* AlAu₈Mg₂ (Immm): DFT (r2SCAN) volume of the conventional unit cell (22 atoms) 386.5 Å³
* CuPd₉V₂ (P4/mmm): DFT (r2SCAN) volume of the conventional unit cell 172.8 Å³, number of formula units Z 1
* SnPdAu₂ (Fm3̄m): MACE-MPA-0 (machine-learned potential) volume of the conventional unit cell 297.5 Å³, number of atoms in the cell 16, volume per atom 18.59 Å³
* RhMoTa₆ (Cmmm): r2SCAN+SOC volume of the conventional unit cell (16 atoms) 271.6 Å³
* WC-type ZrSe (P6̄m2): optPBE-vdW volume of the conventional unit cell (2 atoms) 41.00 Å³
* fcc Al: LAK volume of the conventional unit cell (4 atoms) 63.28 Å³
* Li₅Rb₂B₇O₁₄ (Ama2): DFT (r2SCAN) volume of the conventional unit cell 1222 Å³, number of formula units Z 4
* Pd₂Sc₅ (Cccm): DFT (r2SCAN) volume of the conventional unit cell (Z = 4) 582.7 Å³